Simulation summary

- Mn3NiC [#221]: DFT (r2SCAN) G 84 GPa, modulus of elasticity 207 GPa
- YSc2GeC [P4/mmm]: DFT (r2SCAN) G 79.5 GPa, modulus of elasticity 189 GPa, Poisson coefficient 0.19, density 4.58 g/cm³, bulk modulus of elasticity 101 GPa, universal anisotropy 0.21